crystal & space group & method & remark & unit cell volume (32 atoms) [Å³] \\
\hline
Li2NiSiO4 & Fmm2 & rigid-ion Morse (force field) & doubtful: it relaxed to a cell whose proportions differ from the given one's by over 8% & 329.2 \\